Simulation summary

| formula | symmetry | case | functional | result |
|---|---|---|---|---|
| CsCu$_2$ICl$_2$ | P2$_1$/m | electrons as charge carriers | r2SCAN + spin-orbit coupling | Seebeck coefficient at 900 K (doping 1e+18 per cm³) -530 μV/K; Seebeck coefficient at 900 K (doping 1e+19 per cm³) -334 μV/K; Seebeck coefficient at 900 K (doping 1e+20 per cm³) -153 μV/K |
| Pb3MgSe2Te2 | R3m | - | SevenNet-0 (machine-learned potential) | lowest optical phonon at the zone centre (negative if imaginary) 33.04 cm⁻¹ |